r2SCAN run on NaCaSiTe3 [C2/m, no. 12] finished: total magnetization per formula unit = 0.00 μB
r²SCAN0 run on Y3Ga5O12 [Ia-3d, no. 230] finished: magnetic moment = 0.00 μB/formula unit
r2SCAN run on MnNiRhGe [I-4m2, no. 119] finished: magnetic moment per formula unit = 4.35 μB
r2SCAN run on BaLu2ZnO5 [Imm2, no. 44] finished: magnetic moment = 0.00 μB per formula unit
PBE run on BaThIr7 [R-3m] finished: net magnetic moment = 0.00 μB/formula unit
r²SCAN+U run on Y2MnFeO6 [P31m, no. 157] (remark: the magnetic order is undecided) finished: total magnetic moment = 0.33 μB/formula unit
HSE06 run on Pb2HfTiO6 [I4mm, no. 107] finished: magnetic moment = 0.00 μB per formula unit
r²SCAN+rVV10 run on TeF4 [P4_1, no. 76] finished: net magnetic moment = 0.00 μB per formula unit
r²SCAN+rVV10 run on CoTa4Te4 [Pbam, no. 55] finished: net magnetic moment = 0.00 μB per formula unit
r2SCAN run on Mo5Ge3 [P6_3/mcm, no. 193] finished: magnetic moment = 0.75 μB/formula unit
SCAN run on SrCr2As2 [I4/mmm, no. 139] finished: total magnetization per formula unit = 0.00 μB
r2SCAN run on V3CSe [Cmcm, no. 63] (remark: the magnetic order is undecided) finished: net magnetic moment = 0.92 μB/formula unit
revPBE run on FePd [R-3m] finished: net magnetic moment = 3.24 μB/formula unit
r²SCAN+rVV10 run on hexagonal Ge2Sb2Te5 [P-3m1, no. 164] finished: total magnetic moment = 0.00 μB per formula unit
r2SCAN run on GaSi [C2221] finished: magnetic moment = 0.00 μB/formula unit
r²SCAN+rVV10 run on La5SnTe4 [I4/m, no. 87] finished: total magnetic moment = 0.00 μB per formula unit
r²SCAN+U run on RbTlUCl6 [P-31c, no. 163] finished: total magnetization per formula unit = 2.00 μB
r2SCAN run on NaGaTe2 [I-42d] finished: magnetic moment = 0.00 μB per formula unit
r2SCAN run on Rb2CaMgF6 [P4/mbm, no. 127] finished: net moment = 0.00 μB/formula unit
r²SCAN+rVV10 run on InGe2SbTe5 [P3m1, no. 156] finished: magnetic moment per formula unit = 0.00 μB
r2SCAN run on Y3Zn2Al2Si4As [R3m] finished: magnetic moment = 0.00 μB per formula unit
PBE run on Tl2FeF5 [Cmc2_1, no. 36] finished: net moment = 0.00 μB/formula unit
r2SCAN run on Tl3RuO7 [Pbam, no. 55] finished: total spin moment per formula unit = 0.00 μB
r2SCAN run on Ba3Ga2O6 [I4/mmm, no. 139] finished: total spin moment per formula unit = 0.00 μB